First-principles data

ScTi2B6 (R-3m) was studied in r2SCAN meta-GGA, where its E_f equals -1.03 eV atom⁻¹.
Within r²SCAN with spin–orbit coupling, p-type conduction in BaSrO₂ (P4/mmm) is found to have a maximum power factor per unit relaxation time (PF/τ) for Seebeck magnitudes ≥ 100 μV/K at room temperature of 12 ×10¹⁰ W/(m K² s).
Within r2SCAN meta-GGA, Co₃Ni (Pm-3m) is found to have a B0 of 214 GPa.
Within HSE06+D3(BJ), InSbS₃ (Cmc2₁) (-2.4% [010] uniaxial strain) is found to have a volume per atom of 22.1 Å³/atom.
the CsCl-type PrCd(111)/rhombohedral molybdenum disulfide (0001) interface was studied in r²SCAN+rVV10 with HSE06 band edges (remark: this method failed a lab check: a barrier's change between two metals on one substrate; 4f levels left out), where its n-type Schottky barrier equals 0.426 eV and its p-type Schottky barrier equals 0.985 eV.
Within r²SCAN with HSE06 band edges, As vacancy in BiAsO4 (P21/c) (in the growth that favours it most) is found to have an energy of defect formation with the Fermi level at the gap centre of 3.74 eV.
Within r2SCAN meta-GGA, V5Ni4Pd (P4/mmm) is found to have an electric field gradient (EFG) Vzz at palladium nuclei of 2.75 ×10²¹ V/m², a Pd quadrupolar asymmetry parameter ηQ of 0.00, a magnitude of CQ(Pd) of 43.9 MHz and a highest-frequency Pd NQR line of 13.2 MHz.
Within r2SCAN meta-GGA, a (110) thin film of W₂IrRh (ca. 8 Å thick, outermost rhodium exchanged for cobalt) (remark: doubtful: the cell isn't fully relaxed) is found to have a total magnetic moment per atom of 0.16 μB/atom.
the B2 YZn(100) surface (outermost layer Zn, subsurface Y) was studied in r2SCAN meta-GGA, where its workfunction equals 4.26 eV.
Within r²SCAN+rVV10, the (13-3) surface of GaAl2P3 (Cc) is found to have a surface energy γ of 1.14 J/m2.
SrAg₂GeSeS₃ (P1) was studied in r2SCAN meta-GGA (remark: signs depend on the cell's orientation), where its linear electro-optic coefficient r13 equals -0.46 pm/V, its linear electro-optic coefficient r12 equals 0.44 pm/V, its linear electro-optic coefficient r61 equals -0.14 pm/V, its linear electro-optic coefficient r23 equals 0.13 pm/V, its linear electro-optic coefficient r63 equals 0.12 pm/V and its linear electro-optic coefficient r33 equals -0.11 pm/V.
Zr8Ru3Pd (P4/mmm) (on the lattice of Ti8Ru3Pd) was studied in HSE06 hybrid DFT, where its density of states N(E) averaged over approximately EF ± 0.4 eV equals 0.510 states/eV per atom.